orthorhombic Ti2CuSi4 (space group Cmcm, orthorhombic) by DFT-r2SCAN → cell volume V 387.8 Å³, number of atoms in the cell 28
rhombohedral Ag3F4 (space group R-3m, rhombohedral) by r2SCAN+rVV10 → unit cell volume (hexagonal axes, 21 atoms) 283.7 Å³
rhombohedral Na3Ag3Sb2 (space group R-3m, rhombohedral) by DFT-HSE06 → conventional cell volume (hexagonal axes) 636.0 Å³, number of atoms in the cell 24, volume per atom 26.50 Å³
cubic BaMg (space group Fd-3m, cubic) by PET-OMat-S (machine-learned potential) → volume of the conventional unit cell 594.5 Å³, number of formula units Z 8, volume per atom 37.16 Å³
NiMn2Te4 (space group Fd-3m) by DFT-r2SCAN → volume of the conventional unit cell (56 atoms) 1403 Å³
Mg2Co3O5 (space group I-4m2) by rigid-ion Morse (force field) → volume of the conventional unit cell 241.1 Å³, number of formula units Z 2
tetragonal ordered HfTa0.5Nb2.5 (space group I4/mmm, tetragonal) by DFT-r2SCAN → volume of the conventional unit cell (16 atoms) 305.0 Å³
monoclinic MgAs2 (space group P2_1/m, monoclinic) by DFT-r2SCAN → cell volume V 121.8 Å³, number of formula units Z 2, volume per atom 20.30 Å³
trigonal NaGa2Al2 (space group P-3m1, trigonal) by DFT-r2SCAN → cell volume V (5 atoms) 113.1 Å³
trigonal MgMnBr6 (space group P312, trigonal) by AM05 → unit cell volume 199.4 Å³, number of atoms in the cell 8
orthorhombic LuTaO4 (space group Pmn2_1, orthorhombic) by DFT-PBE → unit cell volume (12 atoms) 256.1 Å³
rhombohedral ZrNb2SiC4 (space group R3m, rhombohedral) by optPBE-vdW → unit cell volume (hexagonal axes) 268.6 Å³, number of atoms in the cell 24
monoclinic YBi2O3Cl3 (space group P2_1/m, monoclinic) by r2SCAN+D4 → conventional cell volume 331.4 Å³, number of formula units Z 2, volume per atom 18.41 Å³
6H-SiC (space group P6_3mc, hexagonal) by PBEsol+D3(BJ) → cell volume (Z = 6) 122.1 Å³, volume per atom 10.17 Å³
monoclinic Ag2CdSnS3Se (space group Cm, monoclinic) by DFT-r2SCAN → cell volume (Z = 2) 405.8 Å³
Ti2Ga3 (space group P4/m) by DFT-r2SCAN → unit cell volume (Z = 2) 154.8 Å³
cubic Cs4ClF3 (space group Pm-3m, cubic) by DFT-PBEsol → unit cell volume (8 atoms) 248.9 Å³
orthorhombic YSn (space group Cmcm, orthorhombic) by DFT-PBEsol → cell volume 212.7 Å³, number of atoms in the cell 8
YbAg5 (space group P6/mmm) by DFT-r2SCAN → unit cell volume 123.2 Å³, number of atoms in the cell 6
monoclinic Hg2Zn2S2TeSe (space group Cm, monoclinic) by DFT-HSE06 → unit cell volume 412.5 Å³, number of formula units Z 2, volume per atom 25.78 Å³
triclinic P2O2F4 (space group P-1, triclinic) by r2SCAN+D4 → volume of the conventional unit cell (Z = 2) 232.6 Å³
cubic Sr3PbS4 (space group Pm-3m, cubic) by PET-OMAD-S (machine-learned potential) → unit-cell volume (Z = 1) 211.3 Å³
hcp Au by DFT (LDA) → unit-cell volume 33.82 Å³, number of atoms in the cell 2
hexagonal SrCl2 (space group P6_3/mmc, hexagonal) by SevenNet-l3i5 (machine-learned potential) → volume of the conventional unit cell 156.3 Å³, number of atoms in the cell 6